Q: What does r2SCAN give for AgSn2 [Fm-3m] (-1.6% biaxial strain in the (111) plane)?
A: The mean density of states in a window of roughly ±0.2 eV centred on EF is 0.429 states/eV per atom and the average in-plane stress (tensile positive) is 1.171 GPa.

Task: estimate the r²SCAN with spin–orbit coupling result for electron transport in orthorhombic yttrium tungstate.
Answer: maximum S²σ/τ at 300 K 7.0 ×10¹⁰ W/(m K² s) and maximum S²σ/τ at 600 K 8.4 ×10¹⁰ W/(m K² s)

Task: estimate the r2SCAN result for FeCoAs4 [P2/m].
Answer: DOS at the Fermi level 0.12 per eV per atom

Q: What does r2SCAN give for magnesium hexafluorogermanate (MgGeF6) [#149]?
A: The hull distance is 23 meV/atom, the cohesive energy per atom is 4.47 eV per atom and the ρ is 3.97 g/cm3.

Q: What does r2SCAN give for Sc5CuAl4 [#123]?
A: The ratio of absorption cross-section to particle volume for a small sphere suspended in water at wavelengths of 400 to 700 nm is 17 μm²/μm³ and the ratio of absorption cross-section to particle volume for a small sphere suspended in water at wavelengths of 700 to 1350 nm is 5.2 μm²/μm³.

Task: estimate the r2SCAN result for Ba2CaCuGa2F14 [#15].
Answer: electron effective mass along b 37 m₀

Q: What does r2SCAN give for Ba4Bi3InO12 [#229]?
A: The density of states at the Fermi energy including spin-orbit interaction is 0.08 per eV per atom.

Q: What does r²SCAN with HSE06 band edges give for the point defect Li_Cd in CdBeS2 [#122]?
A: The number of unpaired electrons (q = +1) is 0.00, the number of unpaired electrons (q = 0) is 1 and the number of unpaired electrons (q = -1) is 0.00.

Q: What does r2SCAN give for Sr2CaO3 [#164] (biaxial ε∥ = -1%, (0001) plane)?
A: The atomic volume is 15.9 Å³/atom.

Q: What does r2SCAN give for CaSc2Zn9 [#166]?
A: The real part of the dielectric function at 633 nm is -6.7 and the dielectric loss factor ε″ at 633 nm wavelength is 9.3.

Task: estimate the r²SCAN+rVV10 result for Sn4Se5S [#12].
Answer: formation enthalpy -0.40 eV per atom

Task: estimate the r2SCAN result for a (110)-oriented Nb2CrB2 surface [#127] (terminated by a half-occupied layer of Nb, with 2 Cr beneath).
Answer: WF 4.21 eV

Task: estimate the HSE06 result for AgBi3Te5 [#12].
Answer: theoretical band gap 0.60 eV

Q: What does r2SCAN give for MgAl6O10 [#8]?
A: The per-atom electron population of the occupied Al(3p) states is 0.7, the centre of gravity of the occupied Al 3p states with respect to the top of the valence band is -4.52 eV, the per-atom electron population of the occupied O(2p) states is 5.2 and the centre of gravity of the occupied O 2p states with respect to the top of the valence band is -3.44 eV.

Task: estimate the HSE06+D3(BJ) result for white P [P-1] (at 1.5 GPa).
Answer: theoretical band gap 2.69 eV
In the lab, P (fibrous red phosphorus, P-1) at ambient pressure shows a band gap of 1.9 eV.

Q: What does r2SCAN give for Ca2Pt3As [#166]?
A: The electric field gradient Vzz at Ca is -1.04 ×10²¹ V/m², the electric field gradient asymmetry η at the calcium nucleus is 0.00, the magnitude of e²qQ/h at the Ca site is 1.03 MHz, the highest Ca NQR frequency is 0.220 MHz, the electric field gradient Vzz at As is 10.1 ×10²¹ V/m² and the electric field gradient asymmetry η at the arsenic nucleus is 0.00.

Task: estimate the r²SCAN+U result for YCuO3 [#62].
Answer: bulk elastic modulus 141 GPa

Q: What does r²SCAN+U give for RaCuAmO2(BO3) [#100]?
A: The hull distance is 50 meV/atom, the ρ is 8.83 g/cm3 and the DFT+SOC formation energy is -2.625 eV per atom.

Task: estimate the r2SCAN result for Fe12SiB5 [#97].
Answer: atomic volume 9.5 Å³/atom

Task: estimate the r²SCAN0+SOC result for CaLa2SnO6 [#146].
Answer: theoretical minimum direct band gap 6.925 eV

Q: What does r2SCAN give for Ti5MoNi4 [#123]?
A: The formation enthalpy is -0.30 eV per atom.

Q: What does r²SCAN+rVV10 give for MgSn3Se4 [#166]?
A: The ratio of absorption cross-section to particle volume for a small sphere suspended in water at wavelengths of 400 to 700 nm is 7.6 μm²/μm³ and the ratio of absorption cross-section to particle volume for a small sphere suspended in water at wavelengths of 700 to 1350 nm is 1.1 μm²/μm³.

Task: estimate the BEEF-vdW result for ZnAt2 [#164].
Answer: wavenumber of the lowest-lying optical phonon at the Brillouin zone centre (negative if imaginary) 25.13 cm⁻¹

Q: What does r²SCAN+D3(BJ) give for a (001)-oriented Ba2HfO4 surface [#139] (film thickness 13.3 Å) (remark: doubtful: the cell, or its vacuum, may be too small for this result)?
A: The surface electron affinity χ is 0.57 eV.

Q: What does r2SCAN give for Al4PAs3 [#38]?
A: The ρ is 3.394 g/cm3, the mean nearest-neighbour distance is 2.416 angstrom, the cell parameter a is 3.977 angstrom, the b lattice parameter is 7.955 angstrom, the lattice parameter c is 11.25 angstrom and the mean distance between the aluminum site and the 4 closest atoms is 2.436 angstrom.

Q: What does r2SCAN give for KCrSnS4 [#6] (calculated at 300 K)?
A: The median phonon MFP for thermal transport is 30 nm, the median heat-carrier speed is 2.9 km/s and the median lifetime of heat-carrying phonons is 9.4 ps.

Q: What does r2SCAN give for the (001) surface of LaMgPdGe2 [I-4m2] (ending in Ge over La)?
A: The WF is 4.66 eV.

Q: What does r²SCAN+rVV10 give for the (001) surface of bismuth diselenide (BiSe2) [#12] (Se-terminated, with Bi beneath, from the bulk band edges)?
A: The surface electron affinity χ is 4.02 eV.

Task: estimate the HSE06 result for Gd2Zr2O7 [C2/m].
Answer: theoretical band gap 5.79 eV

Q: What does r²SCAN with spin–orbit coupling give for holes in the valence band of Ruddlesden-Popper rubidium tetrachlorocadmate?
A: The maximum S²σ/τ at 300 K is 25 ×10¹⁰ W/(m K² s), the maximum S²σ/τ at 600 K is 37 ×10¹⁰ W/(m K² s) and the maximum S²σ/τ at 900 K is 39 ×10¹⁰ W/(m K² s).

Task: estimate the r2SCAN result for HfAu6Zn6 [P6/mmm].
Answer: shortest Zn–Zn bond length 2.59 angstrom, minimum gold–zinc bond distance d_min 2.69 angstrom and minimum hafnium–gold bond distance d_min 2.98 angstrom

Q: What does r2SCAN give for AgPt2Se3 [#164]?
A: The VB1–VB2 splitting is 0.16 eV.